Computed values

Formula	Symmetry	Theory	Result
Ti4Nb2Ge3C3	No. 15	r²SCAN	E above hull 18 meV/atom; cohesive energy Ec 6.30 eV per atom; DOS(EF) 0.41 per eV per atom; bare linear specific-heat coefficient γb 11.6 mJ/(mol K²); ρ_calc 6.43 g/cc
Ti3MnC2As2	No. 156	r²SCAN	E above hull 93 meV/atom; cohesive energy Ec 5.57 eV per atom; DOS(EF) 0.47 per eV per atom; bare linear specific-heat coefficient γb 8.88 mJ/(mol K²); ρ_calc 6.05 g/cc
FePd4Cu4	I4/mmm	r²SCAN	E above hull 41 meV/atom; cohesive energy Ec 4.18 eV per atom; DOS(EF) 0.36 per eV per atom; bare linear specific-heat coefficient γb 7.65 mJ/(mol K²); ρ_calc 10.29 g/cc
Ag5Au3	No. 119	r²SCAN	E above hull 2 meV/atom; cohesive energy Ec 3.14 eV per atom; DOS(EF) 0.25 per eV per atom; bare linear specific-heat coefficient γb 4.72 mJ/(mol K²); ρ_calc 13.51 g/cc; heat of formation with spin-orbit effects included -0.065 eV per atom